{"formula": "HfMo₂", "sg": "I4/mmm", "xc": "r2SCAN", "unit cell volume (Z = 2) [Å³]": 103.6, "volume per atom [Å³]": 17.27}
{"formula": "Zr₂MoAu", "sg": "P4/mmm", "xc": "r2SCAN", "unit cell volume (4 atoms) [Å³]": 76.76}
{"formula": "In₂WO₃", "sg": "P-1", "xc": "r2SCAN", "unit cell volume (72 atoms) [Å³]": 1169, "volume per atom [Å³]": 16.23}
{"formula": "In₂NP", "sg": "P-3m1", "xc": "LDA", "unit cell volume [Å³]": 64.97, "number of formula units Z": 1, "volume per atom [Å³]": 16.24}